Calculated properties

crystal & space group & theory & result \\
\hline
SrI2 (strontium iodide) & Pnma, No. 62 & r²SCAN+rVV10 & mean onsite force constant of the strontium atoms 57 N/m; mean onsite force constant of the iodine atoms 43 N/m \\
MnTi(SO4)3 & R3c, No. 161 & r²SCAN+U & mean onsite force constant of the manganese atoms 142 N/m; mean onsite force constant of the titanium atoms 370 N/m; mean onsite force constant of the sulfur atoms 1220 N/m; mean onsite force constant of the oxygen atoms 372 N/m \\
AgMgGaSe3 & Cm, No. 8 & r²SCAN+rVV10 & mean onsite force constant of the silver atoms 52 N/m; mean onsite force constant of the magnesium atoms 102 N/m; mean onsite force constant of the gallium atoms 150 N/m; mean onsite force constant of the selenium atoms 128 N/m \\
NiSnO3 (nickel stannate) & R-3, No. 148 & r²SCAN+U & mean onsite force constant of the nickel atoms 178 N/m; mean onsite force constant of the tin atoms 426 N/m; mean onsite force constant of the oxygen atoms 216 N/m \\
GaTaO4 (gallium tantalate) & C2/m, No. 12 & r2SCAN meta-GGA & mean onsite force constant of the gallium atoms 259 N/m; mean onsite force constant of the tantalum atoms 660 N/m; mean onsite force constant of the oxygen atoms 262 N/m \\
CuFeAlO4 & P2_1, No. 4 & r²SCAN+U & mean onsite force constant of the copper atoms 206 N/m; mean onsite force constant of the iron atoms 305 N/m; mean onsite force constant of the aluminum atoms 293 N/m; mean onsite force constant of the oxygen atoms 227 N/m \\
Ca2Mg2GeSi & P4mm, No. 99 & r2SCAN meta-GGA & mean onsite force constant of the calcium atoms 58 N/m; mean onsite force constant of the magnesium atoms 86 N/m; mean onsite force constant of the germanium atoms 83 N/m; mean onsite force constant of the silicon atoms 85 N/m \\
Fe7Ir & Im-3m, No. 229 & r2SCAN meta-GGA & mean onsite force constant of the iron atoms 169 N/m; mean onsite force constant of the iridium atoms 280 N/m \\
CdBeS2 & I-42d, No. 122 & r2SCAN meta-GGA & mean onsite force constant of the cadmium atoms 103 N/m; mean onsite force constant of the beryllium atoms 123 N/m; mean onsite force constant of the sulfur atoms 156 N/m \\
Zn3BeSe4 & I-42m, No. 121 & r2SCAN meta-GGA & mean onsite force constant of the zinc atoms 103 N/m; mean onsite force constant of the beryllium atoms 108 N/m; mean onsite force constant of the selenium atoms 148 N/m \\
NbP2S6 & P1, No. 1 & r²SCAN+rVV10 & mean onsite force constant of the niobium atoms 189 N/m; mean onsite force constant of the phosphorus atoms 364 N/m; mean onsite force constant of the sulfur atoms 151 N/m \\
Ba2NbWN5 & Cmc2_1, No. 36 & r2SCAN meta-GGA & mean onsite force constant of the barium atoms 105 N/m; mean onsite force constant of the niobium atoms 412 N/m; mean onsite force constant of the tungsten atoms 761 N/m; mean onsite force constant of the nitrogen atoms 236 N/m \\
InSiP3 & Pnma, No. 62 & r2SCAN meta-GGA & mean onsite force constant of the indium atoms 95 N/m; mean onsite force constant of the silicon atoms 231 N/m; mean onsite force constant of the phosphorus atoms 185 N/m \\
BaGe2O5 & Cmce & r2SCAN meta-GGA & mean onsite force constant of the barium atoms 119 N/m; mean onsite force constant of the germanium atoms 472 N/m; mean onsite force constant of the oxygen atoms 242 N/m \\
Cu2Te2O5Br2 & P-4, No. 81 & r2SCAN meta-GGA & mean onsite force constant of the copper atoms 186 N/m; mean onsite force constant of the tellurium atoms 394 N/m; mean onsite force constant of the bromine atoms 59 N/m; mean onsite force constant of the oxygen atoms 208 N/m \\
Mg3ZnO4 & Pm-3m, No. 221 & r2SCAN meta-GGA & mean onsite force constant of the magnesium atoms 181 N/m; mean onsite force constant of the zinc atoms 160 N/m; mean onsite force constant of the oxygen atoms 184 N/m \\
AgSb2TeSe3 & R-3m, No. 166 & r²SCAN+rVV10 & mean onsite force constant of the silver atoms 62 N/m; mean onsite force constant of the antimony atoms 81 N/m; mean onsite force constant of the tellurium atoms 67 N/m; mean onsite force constant of the selenium atoms 78 N/m \\
Ag2GaAlO4 & P-3m1, No. 164 & r2SCAN meta-GGA & mean onsite force constant of the silver atoms 150 N/m; mean onsite force constant of the gallium atoms 296 N/m; mean onsite force constant of the aluminum atoms 277 N/m; mean onsite force constant of the oxygen atoms 239 N/m \\
Cs2Co3S4 & Ibam & r2SCAN meta-GGA & mean onsite force constant of the cesium atoms 32 N/m; mean onsite force constant of the cobalt atoms 125 N/m; mean onsite force constant of the sulfur atoms 114 N/m \\
ZnWF6 & R-3 & r²SCAN+U & mean onsite force constant of the zinc atoms 167 N/m; mean onsite force constant of the tungsten atoms 612 N/m; mean onsite force constant of the fluorine atoms 122 N/m \\
BiAlCrO6 & P4_2nm, No. 102 & r2SCAN meta-GGA & mean onsite force constant of the bismuth atoms 434 N/m; mean onsite force constant of the aluminum atoms 245 N/m; mean onsite force constant of the chromium atoms 378 N/m; mean onsite force constant of the oxygen atoms 221 N/m \\
LaY3V4O16 & C222, No. 21 & r2SCAN meta-GGA & mean onsite force constant of the lanthanum atoms 229 N/m; mean onsite force constant of the yttrium atoms 193 N/m; mean onsite force constant of the vanadium atoms 814 N/m; mean onsite force constant of the oxygen atoms 239 N/m \\
BiB2O4(OH) & P31 & r2SCAN meta-GGA & mean onsite force constant of the bismuth atoms 187 N/m; mean onsite force constant of the hydrogen atoms 274 N/m; mean onsite force constant of the boron atoms 498 N/m; mean onsite force constant of the oxygen atoms 371 N/m \\
La2Ta3O8S2 & Pnnm, No. 58 & r2SCAN meta-GGA & mean onsite force constant of the lanthanum atoms 163 N/m; mean onsite force constant of the tantalum atoms 478 N/m; mean onsite force constant of the oxygen atoms 222 N/m; mean onsite force constant of the sulfur atoms 133 N/m \\